First-principles data

Ba3MnTi2O9 [P63mc], at 600 K by r2SCAN+U => lattice thermal conductivity along the a axis within a single 100 nm grain 2.2 W m⁻¹ K⁻¹, phonon thermal conductivity in the b direction inside one 100 nm grain 2.2 W m⁻¹ K⁻¹, intragranular κ_lat along the c axis (grain size 100 nm) 2.3 W m⁻¹ K⁻¹
trigonal Sr2CN2F2 [P-3m1], T = 600 K by DFT-r2SCAN => lattice thermal conductivity along the a axis within a single 100 nm grain 2.0 W m⁻¹ K⁻¹, phonon thermal conductivity in the b direction inside one 100 nm grain 2.0 W m⁻¹ K⁻¹, intragranular κ_lat along the c axis (grain size 100 nm) 1.5 W m⁻¹ K⁻¹
SrIn2Se2S2 [Cccm], at 600 K by r2SCAN+rVV10 => lattice thermal conductivity along the a axis within a single 100 nm grain 1.3 W m⁻¹ K⁻¹, phonon thermal conductivity in the b direction inside one 100 nm grain 0.71 W m⁻¹ K⁻¹, intragranular κ_lat along the c axis (grain size 100 nm) 0.69 W m⁻¹ K⁻¹
monoclinic Hg2Ge2AsP3 [C2], T = 600 K by DFT-r2SCAN => lattice thermal conductivity along the a axis within a single 100 nm grain 0.67 W m⁻¹ K⁻¹, phonon thermal conductivity in the b direction inside one 100 nm grain 0.62 W m⁻¹ K⁻¹, intragranular κ_lat along the c axis (grain size 100 nm) 0.65 W m⁻¹ K⁻¹
double perovskite CrFeLa2O6 [P21/c], T = 300 K by r2SCAN+U => lattice thermal conductivity along the a axis within a single 100 nm grain 3.2 W m⁻¹ K⁻¹, phonon thermal conductivity in the b direction inside one 100 nm grain 2.9 W m⁻¹ K⁻¹, intragranular κ_lat along the c axis (grain size 100 nm) 3.0 W m⁻¹ K⁻¹
hexagonal Zn4KSbO7 [P63mc], T = 300 K by DFT-r2SCAN => lattice thermal conductivity along the a axis within a single 100 nm grain 3.5 W m⁻¹ K⁻¹, phonon thermal conductivity in the b direction inside one 100 nm grain 3.5 W m⁻¹ K⁻¹, intragranular κ_lat along the c axis (grain size 100 nm) 3.0 W m⁻¹ K⁻¹
orthorhombic MgCaSrSbAs [Cmc21], T = 600 K by r2SCAN+rVV10 => lattice thermal conductivity along the a axis within a single 100 nm grain 1.1 W m⁻¹ K⁻¹, phonon thermal conductivity in the b direction inside one 100 nm grain 0.76 W m⁻¹ K⁻¹, intragranular κ_lat along the c axis (grain size 100 nm) 0.92 W m⁻¹ K⁻¹
MnO(OH) [Pnma], at 600 K by r2SCAN+U => lattice thermal conductivity along the a axis within a single 100 nm grain 2.5 W m⁻¹ K⁻¹, phonon thermal conductivity in the b direction inside one 100 nm grain 16 W m⁻¹ K⁻¹, intragranular κ_lat along the c axis (grain size 100 nm) 3.8 W m⁻¹ K⁻¹
orthorhombic IrCs2OCl5 [Cmcm], T = 300 K by r2SCAN+rVV10 => lattice thermal conductivity along the a axis within a single 100 nm grain 0.48 W m⁻¹ K⁻¹, phonon thermal conductivity in the b direction inside one 100 nm grain 0.31 W m⁻¹ K⁻¹, intragranular κ_lat along the c axis (grain size 100 nm) 0.35 W m⁻¹ K⁻¹
hexagonal ordered MoSe0.5S1.5 [P-6m2], T = 300 K by r2SCAN+rVV10 => lattice thermal conductivity along the a axis within a single 100 nm grain 34 W m⁻¹ K⁻¹, phonon thermal conductivity in the b direction inside one 100 nm grain 34 W m⁻¹ K⁻¹, intragranular κ_lat along the c axis (grain size 100 nm) 0.42 W m⁻¹ K⁻¹
monoclinic NbLa2LiO6 [P21/c], T = 300 K by DFT-r2SCAN => lattice thermal conductivity along the a axis within a single 100 nm grain 1.8 W m⁻¹ K⁻¹, phonon thermal conductivity in the b direction inside one 100 nm grain 1.4 W m⁻¹ K⁻¹, intragranular κ_lat along the c axis (grain size 100 nm) 1.8 W m⁻¹ K⁻¹
Be2Ge2As3P [C2], at 300 K by DFT-r2SCAN => lattice thermal conductivity along the a axis within a single 100 nm grain 12 W m⁻¹ K⁻¹, phonon thermal conductivity in the b direction inside one 100 nm grain 13 W m⁻¹ K⁻¹, intragranular κ_lat along the c axis (grain size 100 nm) 13 W m⁻¹ K⁻¹